{"compound": "MgPtAuZn", "space_group": "F-43m, cubic", "method": "DFT (r2SCAN)", "wavelength (dip in reflectance) [nm]": 500, "reflectance (dip in reflectance) [%]": 52}
{"compound": "SrLaPd2As2", "space_group": "P-3m1, trigonal", "method": "DFT (r2SCAN)", "wavelength (dip in reflectance) [nm]": 440, "reflectance (dip in reflectance) [%]": 31}
{"compound": "NaSi6", "space_group": "Cmcm, orthorhombic", "method": "DFT (r2SCAN)", "wavelength (dip in reflectance) [nm]": 650, "reflectance (dip in reflectance) [%]": 28}
{"compound": "Ho4Co3Ga16", "space_group": "P4/mmm, tetragonal", "method": "DFT (r2SCAN)", "wavelength (dip in reflectance) [nm]": 570, "reflectance (dip in reflectance) [%]": 57}
{"compound": "antiperovskite Pr3AlC", "space_group": "Pm-3m", "method": "DFT (r2SCAN)", "wavelength (dip in reflectance) [nm]": 740, "reflectance (dip in reflectance) [%]": 44}
{"compound": "HfRu5Al4", "space_group": "P4/mmm, tetragonal", "method": "DFT (r2SCAN)", "wavelength (dip in reflectance) [nm]": 630, "reflectance (dip in reflectance) [%]": 32}
{"compound": "Sc4SbSe2", "space_group": "Cmcm, orthorhombic", "method": "DFT (r2SCAN)", "wavelength (dip in reflectance) [nm]": 440, "reflectance (dip in reflectance) [%]": 28}
{"compound": "CoPd2S4", "space_group": "Imma", "method": "DFT (r2SCAN)", "wavelength (dip in reflectance) [nm]": 430, "reflectance (dip in reflectance) [%]": 44}
{"compound": "CaIrGe2Si", "space_group": "I4mm, tetragonal", "method": "DFT (r2SCAN)", "wavelength (dip in reflectance) [nm]": 430, "reflectance (dip in reflectance) [%]": 45}
{"compound": "CuS (cupric sulfide)", "space_group": "F-43m, cubic", "method": "DFT (r2SCAN)", "wavelength (dip in reflectance) [nm]": 480, "reflectance (dip in reflectance) [%]": 4}
{"compound": "Sc2PtAs", "space_group": "Amm2, orthorhombic", "method": "DFT (r2SCAN)", "wavelength (dip in reflectance) [nm]": 720, "reflectance (dip in reflectance) [%]": 40}
{"compound": "TiPd2Cu", "space_group": "Pmmn", "method": "DFT (r2SCAN)", "wavelength (dip in reflectance) [nm]": 460, "reflectance (dip in reflectance) [%]": 52}